Calculated properties

When Na₂MnInS₄ (P2/m, no. 10) is calculated with r²SCAN, the magnetisation is 0.29 T and the spin polarisation at Fermi level is 100 %.